Simulation summary

Crystal; Space group; Functional; Result
KBeF3; P212121; DFT (r2SCAN); "vibrational contribution to the entropy at 50 K 14.5 J/(mol K); vibrational contribution to the entropy at 100 K 42.0 J/(mol K); vibrational contribution to the entropy at 200 K 88.5 J/(mol K); vibrational contribution to the entropy at 298 K 124.0 J/(mol K); vibrational contribution to the entropy at 600 K 198.0 J/(mol K); vibrational contribution to the entropy at 1000 K 258.5 J/(mol K)"
Zr3TiC2In2; P3m1; PBEsol+DMFT; electronic specific heat coefficient 5.360 mJ/(mol K²)